magnesium mercury zinc selenide (MgHgZn2Se4) (I-42m, No. 121), Al-for-Zn substitution (AlZn), at the allowed chemical potentials that minimize its formation energy | r2SCAN+rVV10 with HSE06 band edges | formation energy (charge +1, Fermi level at VBM): -1.04 eV | formation energy (charge 0, Fermi level at VBM): 0.92 eV | formation energy (charge -1, Fermi level at VBM): 3.62 eV
half-Heusler HfCoSb (F-43m), Sn on Sb's site, in the growth that favours it most | r2SCAN with HSE06 band edges | formation energy (charge 0, Fermi level at VBM): 0.42 eV | formation energy (charge -1, Fermi level at VBM): 0.45 eV
AgZn2GaSe4 (Pm), Se vacancy, site 1a at 0.14 0 0.34, in the growth that favours it most | r2SCAN with HSE06 band edges (remark: further charges may be stable) | formation energy (charge +2, Fermi level at VBM): 1.59 eV | formation energy (charge 0, Fermi level at VBM): 1.89 eV
CdIn4P4Se (R3m, No. 160), Sn-for-In substitution (SnIn), 3a site at x = 0, y = 0, z = 0.8, growth conditions giving the lowest defect formation energy | r2SCAN+rVV10 with HSE06 band edges | formation energy (charge +1, Fermi level at VBM): -0.79 eV | formation energy (charge 0, Fermi level at VBM): 0.45 eV
zirconium fluoride (ZrF4) (P21/c, No. 14), O-for-F substitution (OF), Wyckoff position 4e (0.01, 0.04, 0.71), at the chemical potential limit most favorable to the defect | r2SCAN with HSE06 band edges | formation energy (charge +2, Fermi level at VBM): -1.14 eV | formation energy (charge 0, Fermi level at VBM): 1.82 eV | formation energy (charge -1, Fermi level at VBM): 5.35 eV
AgBO2 (Cc, No. 9), Be-for-B substitution (BeB), equilibrated with the crystal's decomposition phases | r2SCAN with HSE06 band edges (remark: further charges may be stable) | formation energy (charge -1, Fermi level at VBM): 1.43 eV
Li2In2SiSe6 (Cc), Cr on Li's site, site 4a at 0 0.1 0, in the growth that favours it most | r2SCAN+rVV10 with HSE06 band edges | formation energy (charge +3, Fermi level at VBM): -0.07 eV | formation energy (charge +2, Fermi level at VBM): -0.51 eV | formation energy (charge +1, Fermi level at VBM): -0.26 eV | formation energy (charge 0, Fermi level at VBM): 1.45 eV | formation energy (charge -1, Fermi level at VBM): 4.13 eV | formation energy (charge -2, Fermi level at VBM): 7.21 eV
Al8SbAs7 (F-43m, No. 216), As on the Al site (AsAl), Wyckoff position 16e (0.13, 0.13, 0.13), at the chemical potential limit most favorable to the defect | r2SCAN with HSE06 band edges | formation energy (charge +2, Fermi level at VBM): 1.14 eV | formation energy (charge +1, Fermi level at VBM): 1.57 eV | formation energy (charge 0, Fermi level at VBM): 2.45 eV | formation energy (charge -1, Fermi level at VBM): 4.49 eV | formation energy (charge -2, Fermi level at VBM): 6.48 eV
magnesium hafnium nitride (MgHfN2) (I41/amd, No. 141), H interstitial (H(i)), at the allowed chemical potentials that minimize its formation energy | r2SCAN with HSE06 band edges | formation energy (charge +1, Fermi level at VBM): 0.05 eV | formation energy (charge 0, Fermi level at VBM): 1.83 eV
ScInS2 (R-3m), In vacancy, in the growth that favours it most | r2SCAN with HSE06 band edges | formation energy (charge 0, Fermi level at VBM): 0.08 eV | formation energy (charge -1, Fermi level at VBM): 0.09 eV
GaPoBr (P21/c), Mg on Ga's site, in the growth that favours it most | r2SCAN+rVV10 with HSE06 band edges (remark: further charges may be stable) | formation energy (charge 0, Fermi level at VBM): 1.74 eV | formation energy (charge -1, Fermi level at VBM): 2.63 eV
lithium lead oxide (Li8PbO6) (R-3, No. 148), O self-interstitial (O(i)), at the allowed chemical potentials that minimize its formation energy | r2SCAN with HSE06 band edges | formation energy (charge +1, Fermi level at VBM): 1.23 eV | formation energy (charge 0, Fermi level at VBM): 2.28 eV | formation energy (charge -1, Fermi level at VBM): 5.87 eV | formation energy (charge -2, Fermi level at VBM): 8.70 eV